## Co6Ga5Ge3 (R3m)
r²SCAN results
net magnetization: 0.0 μ_B/atom

## NaLi5F6 (C2/m)
HSE06 results
net magnetization: 0.0 μ_B/atom

## Gd(OH)2Cl (P21/m, no. 11)
r²SCAN results
net magnetization: 0.0 μ_B/atom

## VMn3B4 (Pm)
r²SCAN results
net magnetization: 0.8 μ_B/atom

## NH4NaI2 (F-43m)
r2SCAN+rVV10 results
net magnetization: 0.0 μ_B/atom

## Na2Cu3MgO6 (P-1, no. 2)
r²SCAN results
net magnetization: 0.0 μ_B/atom

## Ba2AuN (R-3m, no. 166)
r²SCAN results
net magnetization: 0.0 μ_B/atom

## RbAu2Br6Cl (Cc, no. 9)
r2SCAN+rVV10 results
net magnetization: 0.0 μ_B/atom

## V6Si2B (P-62m, no. 189)
r²SCAN results
remark: the magnetic order is undecided
net magnetization: 0.1 μ_B/atom

## InOCl (C2/m, no. 12)
HSEsol results
net magnetization: 0.0 μ_B/atom

## Li2Ca2MgO4 (R-3m)
r²SCAN results
net magnetization: 0.0 μ_B/atom

## Ca4(SeO3)Se3 (R3m, no. 160)
optB86b-vdW results
net magnetization: 0.0 μ_B/atom

## Na2ZnO2 (P21/c, no. 14)
r²SCAN results
net magnetization: 0.0 μ_B/atom

## Tl2PdI2Br4 (I4/mmm, no. 139)
r2SCAN+rVV10 results
net magnetization: 0.0 μ_B/atom

## Fe2BrF5 (Imm2, no. 44)
r2SCAN+U results
net magnetization: 0.0 μ_B/atom

## Li2CaBi (Fm-3m, no. 225)
r²SCAN results
remark: the magnetic order is undecided
net magnetization: 0.2 μ_B/atom